Computed values

F6In2Zr (P-3m1, No. 164) was studied in r2SCAN, where its elastic constant (C11) equals 28.9 GPa, its elastic constant (C12) equals 7.8 GPa, its elastic constant (C13) equals 7.5 GPa, its elastic constant (C33) equals 13.5 GPa, its elastic constant (C44) equals 11.7 GPa and its elastic constant (C14) equals 3.4 GPa.

Ag3La4Ru (Pmm2, No. 25) was studied in SevenNet-l3i5 (machine-learned potential) (remark: without LO-TO splitting), where its highest zone-center phonon equals 130 cm⁻¹.

Within PET-OMAD-S (machine-learned potential), Ga2InN4Sc (R-3m, No. 166) (+2.4% (0001) biaxial strain) is found to have an energy relative to the unstrained cell of 16.88 meV/atom and a mean in-plane stress, positive in tension of 10.13 GPa.

Within r2SCAN+rVV10 with HSE06 band edges, P-3m1 CaMg2As2(0001) covered by Cmcm Y3Ge4(001) (remark: this method failed a lab check: a barrier's change between two metals on one substrate) is found to have an electron barrier of 0.907 eV and a hole barrier of 0.936 eV.

A disordered solid solution of CaxSr1−xO (x = 0.246) (Fm-3m, No. 225) was studied in r2SCAN, where its formation energy equals -3.0 eV per atom.

F48MnRu8Sr7 (P1, No. 1) was studied in HSE06, where its calculated band gap equals 2.3 eV.

Within r2SCAN, FeNi2 (P2/m, No. 10) is found to have a formation energy of -0.1 eV per atom.

O6PaRb6 (R-3, No. 148) was studied in r2SCAN, where its mean field temperature equals 108 K, its Curie Weiss temperature equals 108 K and its magnon bandwidth equals 581 meV.

CdS3SeZn3 (R3m, No. 160) was studied in HSE06, where its calculated smallest direct gap equals 2.322 eV.

Within r2SCAN, Cu5RhZn6 (Cmmm, No. 65) is found to have an elastic constant (C11) of 182 GPa, an elastic constant (C12) of 108 GPa, an elastic constant (C13) of 137 GPa, an elastic constant (C22) of 182 GPa, an elastic constant (C23) of 132 GPa and an elastic constant (C33) of 156 GPa.

Al2Bi3Ga (P3m1, No. 156) was studied in PBEsol, where its volume equals 32 Å³ per atom.

Within r2SCAN, HoRh2B2C (I4/mmm) is found to have a phonon-limited resistivity at 300 K of 19 μΩ cm.

Within r2SCAN, AgAu3Sn (Cmcm, No. 63) is found to have a reflectance (450 nm) of 66 %, a reflectance (550 nm) of 70 %, a reflectance (633 nm) of 72 % and a reflectance (650 nm) of 73 %.

BaF8Sr3 (Pm-3m, No. 221) was studied in r2SCAN, where its energy above hull equals 14 meV/atom, its cohesive energy equals 5.42 eV/atom and its density equals 4.48 g/cm³.

Ir4PtSc5 (P4/mmm, No. 123) was studied in r2SCAN, where its shear modulus equals 72.1 GPa, its Young's modulus equals 190 GPa, its Poisson ratio equals 0.32, its density equals 11.7 g/cm³, its hydrostatic bulk modulus equals 173 GPa and its universal anisotropy index equals 0.32.

AlIrTi (P6_3/mmc, No. 194) was studied in r2SCAN, where its resistivity times mean free path along worst axis equals 13.0 ×10⁻¹⁶ Ω m² and its spin polarisation of current equals 15 %.

Within PBEsol, FeRh2Ti3 (P4/mmm, No. 123) (in the Zr3FeRh2 lattice) is found to have a lowest optical phonon at the zone centre (negative if imaginary) of 64.74 cm⁻¹.

Within r2SCAN, F5PdY (P-1, No. 2) is found to have a bulk modulus of 26 GPa.

Within r2SCAN+U, Cl8Na6Ni (Fm-3m, No. 225) is found to have a mean Bader charge (Na) of 0.88 e, a mean Bader charge (Ni) of 1.19 e and a mean Bader charge (Cl) of -0.81 e.

P4mm PbTiO3(210) covered by Fm-3m Au(110), coincidence cell 2 was studied in r2SCAN+rVV10 with HSE06 band edges (remark: this method failed a lab check: a barrier's change between two metals on one substrate), where its electron barrier equals 1.54 eV and its hole barrier equals 1.32 eV.

Within r2SCAN, HfMo2 (Fd-3m) is found to have an interband ε2 (0.5 eV) of 22, an interband ε2 (0.75 eV) of 21, an interband ε2 (1 eV) of 38, an interband ε2 (1.25 eV) of 43, an interband ε2 (1.5 eV) of 46 and an interband ε2 (2 eV) of 40.

Within r2SCAN, CdO5Zn4 (I-4m2, No. 119) (at 300 kelvin) is found to have a cubic forces at classical thermal displacements percent of harmonic of 22, a four phonon percent of heat carrying phonons scattering of 16 and a tunnelling percent of conductivity of 2.

Within r2SCAN+rVV10, CuAu-type BiLi(100) is found to have a work function of 3.9 eV.

Within r2SCAN+rVV10, K2S2Sn (P2_1/c, No. 14) is found to have an electrons per atom (filled shells, K 3p) of 6.0, a band centre from the valence band top (filled shells, K 3p) of -13.79 eV, an electrons per atom (filled shells, Sn 5s) of 1.6, a band centre from the valence band top (filled shells, Sn 5s) of -5.67 eV, an electrons per atom (filled shells, Sn 5p) of 2.0 and an electrons per atom (filled shells, S 3p) of 5.0.